Computed values

formula & space group & case & theory & remark & substitution energy E_sub [eV] \\
\hline
Bi4As3 & R-3m & Mg substituting for Bi (3-fold site), 1 in 16 & BEEF-vdW & doubtful: it includes the strain energy of another functional's geometry & -0.6 \\
K2HgSiTe4 & I-42m & Al substituting for Hg, 1 in 4 & PBEsol & - & -0.4 \\
rhombohedral CrTi4CN4 & R3m & Pb incorporated on the Ti sublattice (site 2 of 4), 1 out of 16 & r²SCAN+rVV10 & doubtful: it includes the strain energy of another functional's geometry & 9.6 \\
tetragonal HgAt2 & P42/nmc & Li incorporated on the Hg sublattice, 1 out of 8 & r²SCAN+D4 & - & -1.0 \\
tetragonal Ga3ZnRh4La2 & P-4m2 & Ni incorporated on the Zn sublattice, 1 out of 4 & r2SCAN & - & 1.0 \\
triclinic ordered HfPtSe1.5Te2.5 & P1 & vanadium incorporated on the Pt sublattice (site 2 of 2), 1 out of 4 & rVV10 & doubtful: two programs disagree under rVV10 & 0.1 \\
trigonal Sn4AsTe7 & P-3m1 & Br incorporated on the Te sublattice (site 4 of 4), 1 out of 21 & r²SCAN+rVV10 & - & -0.9 \\
Sc3IrO6 & R-3 & Y substituting for Sc, 1 in 12 & MACE-MPA-0+D3(BJ) (machine-learned potential) & - & 0.1 \\
stannite-type SnHgCu2Se4 & - & Pt incorporated on the Cu sublattice, 1 out of 8 & vdW-DF2 & doubtful: it includes the strain energy of another functional's geometry & 1.3 \\
tetragonal AlHf2Ge4 & P-4m2 & W incorporated on the Hf sublattice, 1 out of 8 & r2SCAN & - & 2.2 \\
tetragonal PdTa & P4/nmm & As incorporated on the Ta sublattice, 1 out of 16 & PBEsol & - & 0.3 \\